DFT results

Within GGA-PBE, La2Ni4Zn3 (No. 166) is found to have a total magnetic moment of 0.00 μB per formula unit.